Nb2TiC2 (C2/c, monoclinic), neutral C vacancy, C-rich growth conditions / r²SCAN / formation energy of the unrelaxed defect 2.50 eV / change in net magnetic moment 0.0 μ_B
P4/mmm BaNb4O6(001) on F-43m ZnSe(110) / r²SCAN+rVV10 (remark: this method failed a lab check: work of separation) / work of separation 0.56 J m⁻²